Computed values

Calculations on ilmenite zinc tin trioxide with DFT-PBE yield a unit-cell volume (hexagonal axes, 30 atoms) of 358.0 Å³ and a volume per atom of 11.93 Å³.
With r2SCAN+rVV10, we obtain for C6H18Cl2N18NiO4 (P3) a unit-cell volume of 443.5 Å³ and a number of atoms in the cell of 49.
With AM05, we obtain for strontium nickel molybdate (Sr2NiMoO6) (Fm-3m) a unit-cell volume of 481.1 Å³ and a number of atoms in the cell of 40.
With SCAN, we obtain for Ir3Nb (Pm-3m) a unit-cell volume of 57.65 Å³ and a number of atoms in the cell of 4.
With DFT-PBEsol, we obtain for Au2Te2Se (C2/m) a unit-cell volume (Z = 2) of 230.1 Å³.
With DFT-PBEsol, we obtain for Mg3BeS4 (I-42m) a unit-cell volume (Z = 2) of 323.2 Å³.
Calculations on CsRbTaVN4 (I-4) with DFT-r2SCAN yield a unit-cell volume of 306.2 Å³ and a number of atoms in the cell of 16.
With DFT-PBEsol, we obtain for NbTaSr2O7 (Cm) a unit-cell volume of 386.7 Å³ and a number of atoms in the cell of 22.
With DFT-r2SCAN, we obtain for AlAg4F7 (C2/m) a unit-cell volume of 334.3 Å³ and a number of formula units Z of 2.
With PET-OMat-S (machine-learned potential), we obtain for InHg2AgSc4 (R-3m) a unit-cell volume (hexagonal axes, Z = 3) of 521.8 Å³ and a volume per atom of 21.74 Å³.
Calculations on orthorhombic nickel monogermanide with DFT-PBEsol yield a unit-cell volume (Z = 4) of 104.8 Å³.
Calculations on KRb2Br3 (P-3m1) with PET-MAD-S 1.6 (machine-learned potential) yield a unit-cell volume (Z = 1) of 238.7 Å³ and a volume per atom of 39.78 Å³.